Computed values

compound  symmetry  experiment  method  remark  formation energy [eV per atom]
cubic NaLa3GeS3  I4_132  -  r²SCAN  -  -1.9
orthorhombic CuNCO  Cmcm  -  vdW-DF2  doubtful: it relaxed to a cell whose proportions differ from the given one's by over 8%  0.1
Li6LaSc  P4/mmm  -  r²SCAN  -  0.2
rhombohedral calcium titanium arsenide CaTiAs2  R-3m  -  r²SCAN  -  -1.2
orthorhombic intermetallic Ti4PdCu  Cmmm  -  MACE-MPA-0 (machine-learned potential)  -  -0.3
monoclinic Ti4CN3  P2/c  -  HSE  doubtful: it includes the strain energy of another functional's geometry  -1.7
orthorhombic praseodymium actinium rhodium oxide PrAc2RhO7  Cmcm  -  r²SCAN  -  -2.7
tetragonal terbium magnesium sulfide Tb2MgS4  I-42d  -  r²SCAN  -  -2.1
orthorhombic intermetallic Sr2Ag3  Immm  -  r²SCAN  -  -0.3
cubic Mn  Im-3m  Mn (β, P4332): formation enthalpy 2 kJ/mol (298 K)  r²SCAN  -  0.0
monoclinic lead manganese plutonium oxide Pb2MnPuO6  C2/m  -  r2SCAN+U  -  -2.1
trigonal Cd6SSeTe4  P3m1  -  rVV10  -  -0.3